Calculated properties

We ran r2SCAN+U on MnFe2O3(OH)3 (space group Pmn21) and found that its volume of the unit cell is 201.1 Å³ and its number of atoms in the cell is 24. When ordered Hf₀.₅Zr₀.₅GeO₄ (space group #3) is calculated with SevenNet-0 (machine-learned potential), the volume of the unit cell is 151.5 Å³, the number of atoms in the cell is 12 and the volume per atom is 12.62 Å³. We ran PBEsol on BC8 carbon and found that its unit cell volume (16 atoms) is 88.24 Å³. We ran r2SCAN on FeAlGe (space group #129) and found that its unit cell volume is 84.53 Å³ and its number of formula units Z is 2.